Simulation summary

rhombohedral TaSCl (No. 160) | DFT (PBE) | unit-cell volume (hexagonal axes): 194.5 Å³ | number of atoms in the cell: 9
HgSO4 (Pmn21) | HSE06 hybrid DFT | unit-cell volume (12 atoms): 157.9 Å³
Y2SbSe (C2/m) | r2SCAN meta-GGA | unit-cell volume: 216.5 Å³ | number of formula units Z: 2
monoclinic Cu$_2$HfTeSe$_2$ (No. 12) | r2SCAN meta-GGA | unit-cell volume: 526.6 Å³ | number of formula units Z: 4
rhombohedral Hf$_2$ZrN$_4$ (No. 166) | DFT (PBE) | unit-cell volume (hexagonal axes): 257.2 Å³ | number of atoms in the cell: 21 | volume per atom: 12.25 Å³
orthorhombic ZrV$_3$C (No. 62) | r2SCAN meta-GGA | unit-cell volume: 260.2 Å³ | number of atoms in the cell: 20
monoclinic C$_9$H$_{11}$BrN$_2$O$_4$ (No. 4) | r2SCAN+rVV10 | unit-cell volume (54 atoms): 544.9 Å³
CdAsP (I212121) | r2SCAN+rVV10 | unit-cell volume: 280.2 Å³ | number of atoms in the cell: 12